When orthorhombic YAlSi (space group Cmcm) is calculated with hybrid DFT (HSE06), the volume of the conventional unit cell is 262.0 Å³ and the number of atoms in the cell is 12.